Calculated properties

Within GGA-PBEsol, RuAu5 (Cmmm, #65) is found to have a total spin moment per formula unit of 0.12 μB.
Sm2Al3O6N (P-421m, #113) was studied in r²SCAN (remark: 4f moments left out), where its magnetic moment per formula unit equals 0.00 μB.
Within r²SCAN, Ba2SrFe2O6 (I4/mmm, #139) is found to have a magnetic moment per formula unit of 0.00 μB.
MnFePd6 (P4/mmm) was studied in r²SCAN, where its net magnetic moment equals 9.3 μB/formula unit.
CsBa2Br3Cl2 (P21/c, #14) was studied in r²SCAN+rVV10, where its magnetic moment equals 0.00 μB per formula unit.
Within r²SCAN+D3(BJ), Hf2VSe3Te3 (Cm, #8) (remark: another spin order may be lower) is found to have a total magnetic moment of 1.59 μB/formula unit.
NbW (Fd-3m, #227) was studied in r²SCAN, where its magnetic moment equals 0.00 μB/formula unit.
Within r²SCAN, Fe3Cu5 (I4/mmm, #139) is found to have a total magnetic moment of 0.00 μB/formula unit.
Within HSE, RaTi2O5 (Pnma) is found to have a total spin moment of 0.00 μB per formula unit.
Within r²SCAN, Mg6Cu16Si7 (Fm-3m, #225) is found to have a total magnetic moment of 0.00 μB/formula unit.
Within HSE, TaMoCo3Cu (R3m) (remark: another spin order may be lower) is found to have a magnetic moment per formula unit of 7.99 μB.
Within r²SCAN, vacancy-ordered double perovskite Cs2SnCl6 (Fm-3m, #225) is found to have a magnetic moment per formula unit of 0.00 μB.
Dy3PdIn5 (P-62m) was studied in r²SCAN (remark: another spin order may be lower), where its magnetic moment per formula unit equals 14.33 μB.
NbVAu10 (C2/m, #12) was studied in optPBE-vdW (remark: not the ground state), where its total magnetic moment equals 1.67 μB per formula unit.
CsAcMo2O7 (P4/mmm, #123) was studied in r²SCAN+U, where its net moment per formula unit equals 0.00 μB.
Within r²SCAN, Cs2SiSb2 (Ibam, #72) is found to have a magnetic moment of 0.00 μB per formula unit.